{"formula": "As4S4", "sg": "C2/c", "xc": "r²SCAN", "ε_∞ (r2SCAN)": 5.75}
{"formula": "rutile TiO2", "sg": "P42/mnm", "xc": "r²SCAN", "ε_∞ (r2SCAN)": 7.00, "measured": "electronic permittivity = 7.37 (rutile, weighted mean over directions)"}
{"formula": "BaSb₂B₂O₇", "sg": "R32, #155", "xc": "r²SCAN", "ε_∞ (r2SCAN)": 4.02}
{"formula": "Li₃AuO₃", "sg": "P4₂/mnm, #136", "xc": "r²SCAN", "ε_∞ (r2SCAN)": 4.04}